Computed values

Task: estimate the hybrid DFT (HSE06) result for Ti5Zr (P-62m) (on the lattice of Ti5Ta).
Answer: calculated energy band gap 0.00 eV

Q: What does DFT (r2SCAN) give for Zn7Ge(SH)8Cl8 (P1)?
A: The theoretical density is 2.65 g cm⁻³, the energy relative to competing phases is 22 meV/atom and the cohesive energy (E_coh) is 2.86 eV atom⁻¹.